Calculated properties

Crystal	Space group	Theory	Remark	Result
Pt₃Ca₂O₈	R3̄m, #166	DFT (PBE)	-	conventional cell volume (hexagonal axes) 535.2 Å³; number of formula units Z 3
Mn₂VTa₃Ti₄	Amm2, #38	HSE06 hybrid DFT	doubtful: it relaxed to a cell whose proportions differ from the given one's by over 8%	unit-cell volume 310.6 Å³; number of formula units Z 2
PbSnLi₂Br₆	Pm, #6	r2SCAN meta-GGA	-	unit cell volume 323.9 Å³; number of formula units Z 1; volume per atom 32.39 Å³
Ag2MgSe2	P-3m1	r2SCAN meta-GGA	-	unit cell volume 105.5 Å³; number of formula units Z 1
Hg₂Mg₂Se₃Te	P3m1, #156	r2SCAN meta-GGA	-	cell volume 236.9 Å³; number of formula units Z 1
L12 Fe3Ga	Pm-3m	MS-B86bl	-	unit cell volume (4 atoms) 47.81 Å³
In₆GaAlN₆P₂	Cm, #8	r2SCAN meta-GGA	-	unit cell volume 524.6 Å³; number of formula units Z 2; volume per atom 16.39 Å³
Pd₆La₂B	R3̄m, #166	r2SCAN meta-GGA	-	cell volume V (hexagonal axes, Z = 3) 471.9 Å³; volume per atom 17.48 Å³
CClN	Pmmn	r2SCAN+D3(BJ)	-	unit-cell volume (6 atoms) 115.3 Å³
HfTiO4	P21	MACE-MPA-0 (machine-learned potential)	-	cell volume (12 atoms) 129.7 Å³
ZrAg₃NaSe₄	P4̄3m, #215	DFT (PBEsol)	-	conventional cell volume (Z = 1) 241.7 Å³
Sc₂O₂S	P6₃/mmc, #194	r2SCAN meta-GGA	-	conventional cell volume (Z = 2) 135.2 Å³
ReFe2Al3	P2/m	PET-OMat-S (machine-learned potential)	-	cell volume (Z = 1) 77.35 Å³
Sn₃SeS	Cmcm, #63	HSE06 hybrid DFT	-	unit-cell volume 528.5 Å³; number of formula units Z 4; volume per atom 26.42 Å³
NaFeSb2O6	R3	r2SCAN meta-GGA	not the ground state	conventional cell volume (hexagonal axes, 30 atoms) 412.6 Å³; volume per atom 13.75 Å³
Cd₂Cs₂I₅Br	I4/mmm, #139	DFT-LDA	-	unit cell volume 771.6 Å³; number of atoms in the cell 20